CaPb$_{3}$Te$_{4}$ in Pm-3m by r2SCAN+rVV10 → static dielectric constant ε$_{0}$ 132.0